Computed values

Crystal	Symmetry	Method	Result
rock-salt InN	Fm-3m	SCAN	unit-cell volume 100.6 Å³; number of atoms in the cell 8
K2 P2 Pt1	Cmcm	r2SCAN	cell volume 528.8 Å³; number of atoms in the cell 20; volume per atom 26.44 Å³
AlTi6O3	R-3m	r2SCAN	unit cell volume (hexagonal axes, Z = 3) 375.0 Å³
As2 Cd1 K4	R-3m	r2SCAN	volume of the conventional unit cell (hexagonal axes, 21 atoms) 807.2 Å³; volume per atom 38.44 Å³
Cd2 Ge1 P2 Sb2 Sn1	C2	vdW-DF-C09	volume of the conventional unit cell 456.2 Å³; number of atoms in the cell 16; volume per atom 28.51 Å³
Cu2MgO4	I41/amd	r2SCAN+U+rVV10	unit cell volume 307.2 Å³; number of atoms in the cell 28; volume per atom 10.97 Å³
Mn1 Se2 Zn1	Pna21	r2SCAN+rVV10	cell volume V (16 atoms) 376.6 Å³; volume per atom 23.54 Å³
In1 La2	P-6m2	r2SCAN	cell volume 199.7 Å³; number of formula units Z 2
As1 Ga2 In4 P5	P3m1	GFN1-xTB (tight binding)	cell volume 299.9 Å³; number of formula units Z 1; volume per atom 24.99 Å³
Ca1 Cu1 Mg6 O8	P4/mmm	r2SCAN+U	cell volume (Z = 1) 159.8 Å³
Cl1 O4 Rb1	I-42m	PBEsol	unit cell volume 231.1 Å³; number of atoms in the cell 12
Au3 Co1 In3 Ni3	P3m1	r2SCAN	unit cell volume 168.0 Å³; number of atoms in the cell 10; volume per atom 16.80 Å³
Ca4 Cu2 N4 Sr1	P4/ncc	r2SCAN	unit cell volume 810.9 Å³; number of atoms in the cell 44
rock-salt CsH	Fm-3m	rVV10	unit cell volume 246.8 Å³; number of atoms in the cell 8
Nb5 Sn1	P-3m1	r2SCAN	unit-cell volume (6 atoms) 110.8 Å³
Er1 Ga4 Ni1	Cmcm	PBEsol	unit cell volume 390.2 Å³; number of atoms in the cell 24
Br1 Te2 Tl2	I4/mmm	r2SCAN	unit cell volume 349.7 Å³; number of formula units Z 2
B1 N1 Na1	Pma2	r2SCAN+rVV10	unit cell volume (12 atoms) 244.0 Å³
Al1 O24 Pb7 Ti8	Cm	B3LYP	unit cell volume 1168 Å³; number of atoms in the cell 80
Br2 Cd3 Cl6 Zn1	P3m1	PET-MAD-S 1.6+D3(BJ) (machine-learned potential)	unit cell volume (12 atoms) 296.3 Å³
γ-InSe	R3m	HSE06+D3(BJ)	unit-cell volume (hexagonal axes) 337.1 Å³; number of formula units Z 6
Y2Co5Ge4	Fmmm	r2SCAN	unit cell volume 691.2 Å³; number of formula units Z 4
Al1 Ga1 In2 N4	Cmmm	r2SCAN	cell volume V (16 atoms) 178.7 Å³; volume per atom 11.17 Å³
ordered Ta1.5Nb0.5Ru	Cmmm	r2SCAN	unit cell volume (12 atoms) 195.7 Å³